Computed values

When Ba2Mg2Bi3 (space group C2/m) is calculated with r2SCAN+rVV10, the average Bader charge of Ba is 1.28 e, the average Bader charge of Mg is 1.48 e and the average Bader charge of Bi is -1.84 e.
When CaAl2Te4 (space group P4/nbm) is calculated with r2SCAN+rVV10, the average Bader charge of Ca is 1.52 e, the average Bader charge of Al is 1.99 e and the average Bader charge of Te is -1.38 e.
When SrPdAs (space group I41md) is calculated with r2SCAN meta-GGA, the average Bader charge of Sr is 1.43 e, the average Bader charge of Pd is -0.61 e and the average Bader charge of As is -0.82 e.
When ScNi3Zn2 (space group P6/mmm) is calculated with r2SCAN meta-GGA, the average Bader charge of Sc is 1.64 e, the average Bader charge of Ni is -0.47 e and the average Bader charge of Zn is -0.12 e.
We ran r2SCAN+rVV10 on rock-salt KBr (space group Fm-3m) and found that its average Bader charge of K is 0.84 e and its average Bader charge of Br is -0.84 e.
When Hf3ZrAs4 (space group P3m1) is calculated with r2SCAN meta-GGA, the average Bader charge of Hf is 1.69 e, the average Bader charge of Zr is 1.62 e and the average Bader charge of As is -1.68 e.
We ran r2SCAN meta-GGA on LaZn6 (space group Pnma) and found that its average Bader charge of La is 1.36 e and its average Bader charge of Zn is -0.23 e.
When Mg2Ir3PdSn4 (space group P-4m2) is calculated with r2SCAN meta-GGA, the average Bader charge of Mg is 1.59 e, the average Bader charge of Ir is -1.56 e, the average Bader charge of Pd is -0.49 e and the average Bader charge of Sn is 0.50 e.